Compound & Symmetry & Case & Functional & Result \\
\hline
Ba3SrTi4O12 & I4mm & (100) slab, top layer half a plane of Ti4O8, then Ba3SrO4 & r2SCAN & displacement of surface titanium atoms away from the middle of the slab -0.07 angstrom \\
MnAsS & Pmn2_1 & (110) slab, top layer AsS, then Mn & r2SCAN & displacement of surface arsenic atoms away from the middle of the slab 0.01 angstrom; displacement of surface sulfur atoms away from the middle of the slab 0.07 angstrom \\
Yb3Pd2Ga9 & Immm & (001) slab, top layer Yb, then 2 Ga & r2SCAN & displacement of surface ytterbium atoms away from the middle of the slab 0.04 angstrom \\
Y2Cu(SO4)2(TeO3)2 & P-1 & (011) slab, top layer half a plane of O, then half a plane of S2O2, O, half a plane of O and Y & r2SCAN & displacement of surface oxygen atoms away from the middle of the slab -0.09 angstrom \\
Zn2P2Se6 & R-3 & (10-14) slab, top layer Se (out of ZnSe2), then ZnSe (out of ZnSe2) and P & r2SCAN+rVV10 & displacement of surface selenium atoms away from the middle of the slab -0.02 angstrom \\
Ba2NH & R-3m & (10-11) slab, top layer half a plane of H, then Ba & r2SCAN & displacement of surface hydrogen atoms away from the middle of the slab -0.54 angstrom \\
AgScS2 & P-3m1 & (10-12) surface, ending in S over AgSc & r2SCAN & displacement of surface sulfur atoms away from the middle of the slab -0.02 angstrom \\
NdNiB5O10 & P2_1/c & (10-2) slab, top layer O, then Nd & r2SCAN+U & displacement of surface oxygen atoms away from the middle of the slab -0.16 angstrom \\
Gd3NbO7 & C2221 & (011) surface, ending in O over O and O & r2SCAN & displacement of surface oxygen atoms away from the middle of the slab 0.01 angstrom \\
NiC6N2H4Br2 & Pmc2_1 & (100) slab, top layer half a plane of Br, then NiC6N2H4 & r2SCAN+rVV10 & displacement of surface bromine atoms away from the middle of the slab 0.02 angstrom \\
8H-ZnS & P6_3mc & (21-30) slab, top layer half a plane of Zn2S2, then Zn3S3 & r2SCAN & displacement of surface zinc atoms away from the middle of the slab -0.35 angstrom; displacement of surface sulfur atoms away from the middle of the slab 0.18 angstrom \\
NaAlGe & P4/nmm & (100) slab, top layer half a plane of NaAlGe, then NaAlGe & r2SCAN & displacement of surface sodium atoms away from the middle of the slab -0.13 angstrom; displacement of surface aluminum atoms away from the middle of the slab -0.22 angstrom; displacement of surface germanium atoms away from the middle of the slab -0.05 angstrom \\
long-period superstructure ε-Cu3Sn & - & (130) slab, top layer half a plane of Cu2Sn2, then Cu3Sn, 4 Cu and Cu2Sn2 & r2SCAN & displacement of surface copper atoms away from the middle of the slab -0.30 angstrom; displacement of surface tin atoms away from the middle of the slab 0.00 angstrom \\
TiRhPtIn & I-4m2 & (001) slab, top layer half a plane of RhPt, then TiIn & r2SCAN & displacement of surface rhodium atoms away from the middle of the slab -0.37 angstrom; displacement of surface platinum atoms away from the middle of the slab -0.34 angstrom \\
RuOF2 & Immm & (001) slab, top layer F, then RuO & r2SCAN+rVV10 & displacement of surface fluorine atoms away from the middle of the slab 0.00 angstrom \\
C14H18O12S2Zn & P-1 & (010) slab, top layer H (out of H3O), then O, H, H2O (out of H3O) and H & r2SCAN+rVV10 & displacement of surface hydrogen atoms away from the middle of the slab -0.33 angstrom \\
C40 TaGe2 & - & (10-10) slab, top layer half a plane of Ta, then 2 Ge & r2SCAN & displacement of surface tantalum atoms away from the middle of the slab -0.46 angstrom \\
UAsP & P4/nmm & (101) slab, top layer P, then As & r2SCAN & displacement of surface phosphorus atoms away from the middle of the slab -0.08 angstrom \\
NiAs-type CrSe & P6_3/mmc & (10-10) slab, top layer Se, then 2 Cr & r2SCAN & displacement of surface selenium atoms away from the middle of the slab -0.01 angstrom \\
borcarite Ca4Mg[B4O6(OH)6](CO3)2 & - & (100) slab, top layer H, then 2 O & r2SCAN+rVV10 & displacement of surface hydrogen atoms away from the middle of the slab 0.05 angstrom \\
KCa(NH2)3 & P2_1/c & (001) slab, top layer H, then NH (out of NH3), 2 H (out of NH3), N and K & r2SCAN & displacement of surface hydrogen atoms away from the middle of the slab 0.45 angstrom \\
SrAgSeF & P4/nmm & (101) surface, ending in Se over AgF & r2SCAN & displacement of surface selenium atoms away from the middle of the slab 0.01 angstrom \\
Ba2CrO4 & Pnma & (001) slab, top layer Ba, then 2 O & r2SCAN+U & displacement of surface barium atoms away from the middle of the slab -0.17 angstrom \\
ScCo2CP & Cmcm & (001) slab, top layer half a plane of ScP, then Co & r2SCAN & displacement of surface scandium atoms away from the middle of the slab -0.19 angstrom; displacement of surface phosphorus atoms away from the middle of the slab -0.04 angstrom \\
BaYAgSe3 & Cmcm & (001) slab, top layer half a plane of BaAgSe, then Se & r2SCAN+rVV10 & displacement of surface barium atoms away from the middle of the slab -0.52 angstrom; displacement of surface selenium atoms away from the middle of the slab 0.16 angstrom; displacement of surface silver atoms away from the middle of the slab -0.18 angstrom \\
chalcopyrite CuAlTe2 & - & (102) slab, top layer CuAlTe2, then CuAlTe2 & r2SCAN+rVV10 & displacement of surface aluminum atoms away from the middle of the slab -0.75 angstrom; displacement of surface copper atoms away from the middle of the slab -0.60 angstrom \\
Sc(NH3)Br3 & P-1 & (010) surface, ending in Br over Br and H & r2SCAN+rVV10 & displacement of surface bromine atoms away from the middle of the slab 0.73 angstrom \\
BaCoO2 & P3_121 & (01-11) slab, top layer half a plane of O, then half a plane of Ba, half a plane of O and Co & r2SCAN+U & displacement of surface oxygen atoms away from the middle of the slab -0.46 angstrom \\
Sr3Al2P4 & C2/c & (110) surface, ending in AlP over Sr & r2SCAN & displacement of surface aluminum atoms away from the middle of the slab -0.45 angstrom; displacement of surface phosphorus atoms away from the middle of the slab 0.15 angstrom \\
hexagonal Sc3In & - & (0001) slab, top layer Sc3In, then Sc3In & r2SCAN & displacement of surface scandium atoms away from the middle of the slab -0.04 angstrom; displacement of surface indium atoms away from the middle of the slab -0.06 angstrom \\
Cs3(B12H12)Br & R-3m & (10-11) slab, top layer half a plane of Cs2Br, then H & r2SCAN & displacement of surface cesium atoms away from the middle of the slab -0.35 angstrom; displacement of surface bromine atoms away from the middle of the slab 0.25 angstrom \\
CoB & Pnma & (100) slab, top layer Co, then B & r2SCAN & displacement of surface cobalt atoms away from the middle of the slab -0.18 angstrom \\